DyPtAuIn in F-43m by DFT-PBE => conventional cell volume (16 atoms) 329.1 Å³
CaY3Ni14 in R3m by DFT-r2SCAN => conventional cell volume (hexagonal axes, Z = 3) 745.2 Å³, volume per atom 13.80 Å³
LiRhSe2 in #166 by DFT-PBEsol => conventional cell volume (hexagonal axes, Z = 3) 216.1 Å³, volume per atom 18.01 Å³
AlNi3Pt4 in I4/mmm by DFT-r2SCAN => conventional cell volume 213.4 Å³, number of atoms in the cell 16, volume per atom 13.34 Å³
ordered ZnSe0.75Te0.25 in #121 by DFT-r2SCAN => conventional cell volume (16 atoms) 382.5 Å³, volume per atom 23.90 Å³
Cu3Ga3Si5P8S4 in #5 by DFT-HSE06 => conventional cell volume 869.9 Å³, number of atoms in the cell 46, volume per atom 18.91 Å³
SrCu4Si in #187 by DFT-r2SCAN => conventional cell volume (6 atoms) 95.40 Å³
Sn3Pb3S2Se4 in C2 by PET-OMat-S (machine-learned potential) => conventional cell volume 674.0 Å³, number of atoms in the cell 24
RuNbO4 in #65 by PET-OMat-S (machine-learned potential) => conventional cell volume (Z = 2) 138.7 Å³, volume per atom 11.56 Å³
Sr2Pd6Bi in #12 by DFT-r2SCAN => conventional cell volume (Z = 2) 374.0 Å³
HfRuIrAl in F-43m by LAK => conventional cell volume (Z = 4) 249.4 Å³, volume per atom 15.59 Å³
Cu2HgGeS4 in #40 by DFT-PBEsol => conventional cell volume 632.4 Å³, number of atoms in the cell 32
TaW in Pm-3m by DFT-PBE => conventional cell volume 34.14 Å³, number of formula units Z 1
HfZrO4 in Pmmn by DFT-PBEsol => conventional cell volume (12 atoms) 131.3 Å³
WCu5 in #182 by PET-MAD-S 1.6 (machine-learned potential) => conventional cell volume 148.1 Å³, number of atoms in the cell 12
BaAg2SnSe4 in #121 by DFT-r2SCAN => conventional cell volume 453.5 Å³, number of formula units Z 2
InSnSe3 in P-31m by r2SCAN+rVV10 => conventional cell volume (10 atoms) 277.8 Å³
Cs2Co2O5 in #64 by r2SCAN+U => conventional cell volume 746.3 Å³, number of atoms in the cell 36
2H delafossite CuAlO2 by DFT-r2SCAN => conventional cell volume (Z = 2) 79.20 Å³, volume per atom 9.900 Å³
CsAuAlF6 in C2 by DFT-PBEsol => conventional cell volume (Z = 2) 338.4 Å³
Cu2CdGeS4 in #5 by PET-MAD-S 1.6 (machine-learned potential) => conventional cell volume (Z = 2) 317.8 Å³
PdSeS in #12 by DFT-r2SCAN => conventional cell volume 246.6 Å³, number of atoms in the cell 12
SiGe in C2/m by PET-OMat-S (machine-learned potential) => conventional cell volume 351.2 Å³, number of formula units Z 8
TiPtSiGe in #31 by DFT-r2SCAN => conventional cell volume (Z = 2) 127.4 Å³
Y6C2N in #12 by DFT-r2SCAN => conventional cell volume 402.7 Å³, number of formula units Z 2, volume per atom 22.37 Å³
Nb3Sb in Pm-3n by DFT-r2SCAN => conventional cell volume (Z = 2) 147.3 Å³
MgAg2TiS4 in #121 by vdW-DF3-opt1 => conventional cell volume (Z = 2) 355.3 Å³
Tl2HgSe4 in #122 by r2SCAN+rVV10 => conventional cell volume (28 atoms) 888.4 Å³
NiCu2In in P4/mmm by DFT-r2SCAN => conventional cell volume (4 atoms) 53.38 Å³
4H-SiC in #186 by DFT-PBE => conventional cell volume (8 atoms) 83.79 Å³, volume per atom 10.47 Å³
Sc2InAlN4 in P3m1 by SCAN+rVV10 => conventional cell volume 108.8 Å³, number of formula units Z 1
CdBe3S3Se in #25 by TM => conventional cell volume 137.5 Å³, number of formula units Z 1